* CsK4Cl5 (C2/m, no. 12): r2SCAN+rVV10 unit cell volume 1412 Å³, number of formula units Z 4
* Li2ZnNiF7 (Ima2, no. 46): PBE+U conventional cell volume (44 atoms) 540.8 Å³
* Ti8SnSi7 (P-1): r²SCAN volume of the unit cell 493.4 Å³, number of atoms in the cell 32, volume per atom 15.42 Å³
* Co10As4P (R-3m, no. 166): GGA-PBE conventional cell volume (hexagonal axes) 571.0 Å³, number of atoms in the cell 45, volume per atom 12.69 Å³